First-principles data

| Formula | Space group | Method | Result |
|---|---|---|---|
| PbSn2ZnSe4 | P4mm, No. 99 | PET-MAD-S 1.6 (machine-learned potential) | cell volume 210.7 Å³; number of formula units Z 1; volume per atom 26.33 Å³ |
| Na2SiTeO6 | R3, No. 146 | SevenNet-0 (machine-learned potential) | cell volume (hexagonal axes) 357.0 Å³; number of atoms in the cell 30 |
| ilmenite-type magnesium metagermanate | - | r²SCAN+rVV10 | cell volume (hexagonal axes) 288.8 Å³; number of formula units Z 6 |
| niobium oxide diiodide | C2, No. 5 | r²SCAN+D4 | cell volume 442.9 Å³; number of formula units Z 4 |
| L12 Cu3Al | Pm-3m | r2SCAN | cell volume (4 atoms) 48.39 Å³; volume per atom 12.10 Å³ |
| TmCd3 | Pm-3m, No. 221 | PBEsol+U | cell volume 94.00 Å³; number of formula units Z 1; volume per atom 23.50 Å³ |
| Rb2RuClBr5 | I4mm, No. 107 | optB88-vdW | cell volume 540.1 Å³; number of formula units Z 2 |
| Zr5Pb3 | P6_3/mcm, No. 193 | PBE | cell volume (Z = 2) 381.3 Å³ |
| Tl4Nb2S11 | P-1, No. 2 | MS2 | cell volume (34 atoms) 896.6 Å³ |
| lithium orthotitanate | Cmcm, No. 63 | HSE06 | cell volume 355.0 Å³; number of formula units Z 4 |
| Sr(OH)At | Pnma, No. 62 | r2SCAN | cell volume (Z = 4) 378.9 Å³; volume per atom 23.68 Å³ |
| PdAu3Sn6 | P3m1, No. 156 | PBEsol | cell volume 231.0 Å³; number of formula units Z 1 |
| K5NaSe3 | P-62m, No. 189 | PBEsol | cell volume 318.2 Å³; number of formula units Z 1 |
| Hf4BN3 | Pm-3m, No. 221 | PET-OMAD-S (machine-learned potential) | cell volume (8 atoms) 95.22 Å³ |
| HfTa6Mo5 | P4/mmm, No. 123 | PBEsol | cell volume 202.0 Å³; number of formula units Z 1 |
| RbNaCu2I4 | I222 | r²SCAN+rVV10 | cell volume 585.8 Å³; number of formula units Z 2 |
| Ag2TiO3 | Fddd | r2SCAN | cell volume 1198 Å³; number of atoms in the cell 96 |
| BiInS | C2/m | vdW-DF3-opt2 | cell volume 352.4 Å³; number of atoms in the cell 12 |
| Li4Cd2Sn2SeS7 | P1, No. 1 | r²SCAN+rVV10 | cell volume 375.5 Å³; number of formula units Z 1 |
| cubic double perovskite strontium aluminum niobate | - | revTPSS | cell volume (Z = 4) 482.3 Å³ |
| BaMgCu | P4/nmm, No. 129 | PBEsol | cell volume (Z = 2) 169.9 Å³; volume per atom 28.31 Å³ |
| TaBe4C3 | R-3m, No. 166 | r2SCAN | cell volume (hexagonal axes) 378.7 Å³; number of formula units Z 6; volume per atom 7.890 Å³ |
| LaNb2Ge2 | I4/mmm | r2SCAN | cell volume 209.0 Å³; number of formula units Z 2 |
| CdIn | P-6m2, No. 187 | LDA | cell volume (2 atoms) 45.96 Å³ |